DFT results

According to DFT (r2SCAN), tetragonal Hf₄Ba₆O₁₃ (space group P4/mmm) has a cell volume V (Z = 1) of 379.5 Å³.